Simulation summary

cubic AuTlFr$_2$Cl$_6$ [Fm-3m] / r2SCAN+rVV10 / ε$_1$ at 633 nm: -1.5 / imaginary permittivity ε″ at 633 nm: 4.3
hexagonal Sr (strontium) [P6$_3$/mmc] / r²SCAN / ε$_1$ at 633 nm: -7.9 / imaginary permittivity ε″ at 633 nm: 7.7
Sr2Au6ZnSn [C2/m] / r²SCAN / ε$_1$ at 633 nm: -11 / imaginary permittivity ε″ at 633 nm: 15
tetragonal Au$_2$Pd$_9$Zr [P4/mmm] / r²SCAN / ε$_1$ at 633 nm: -4.9 / imaginary permittivity ε″ at 633 nm: 20
tetragonal TaLiH$_4$ [P4/mmm] / r²SCAN / ε$_1$ at 633 nm: -0.88 / imaginary permittivity ε″ at 633 nm: 14
tetragonal SnCa$_4$Sb [P4/mmm] / r²SCAN / ε$_1$ at 633 nm: 10 / imaginary permittivity ε″ at 633 nm: 4.3
ScTaPt6 [P4/mmm] / r²SCAN / ε$_1$ at 633 nm: 23 / imaginary permittivity ε″ at 633 nm: 34
orthorhombic Rh$_3$ZnO$_6$ [Cmmm] / r²SCAN / ε$_1$ at 633 nm: 3.1 / imaginary permittivity ε″ at 633 nm: 2.9
rhombohedral Al$_2$Zn$_{15}$Zr$_2$ [R-3m] / r²SCAN / ε$_1$ at 633 nm: 5.6 / imaginary permittivity ε″ at 633 nm: 30
Ca2Pt6SiB [R-3m] / r²SCAN / ε$_1$ at 633 nm: -0.01 / imaginary permittivity ε″ at 633 nm: 20
Pr2Co2Al [C2/c] / r²SCAN / ε$_1$ at 633 nm: -2.8 / imaginary permittivity ε″ at 633 nm: 25
ScNi4Ga [F-43m] / r²SCAN / ε$_1$ at 633 nm: -5.3 / imaginary permittivity ε″ at 633 nm: 15
cubic InZnPdSc [F-43m] / r²SCAN / ε$_1$ at 633 nm: -6.3 / imaginary permittivity ε″ at 633 nm: 13
tetragonal Zn$_2$RuMg [P4/mmm] / r²SCAN / ε$_1$ at 633 nm: 1.4 / imaginary permittivity ε″ at 633 nm: 11
rhombohedral Ag$_{17}$Ca$_2$ [R-3m] / r²SCAN / ε$_1$ at 633 nm: -17 / imaginary permittivity ε″ at 633 nm: 3.8
orthorhombic ZnMgSr$_3$ [Cmcm] / r²SCAN / ε$_1$ at 633 nm: -7.0 / imaginary permittivity ε″ at 633 nm: 5.9